Formula  Space group  Functional  Frequency of the lowest Γ-point optical mode (negative values denote imaginary frequencies) [cm-1]
SnZr₂Se₃Te₃  P3m1  r²SCAN+rVV10  14.60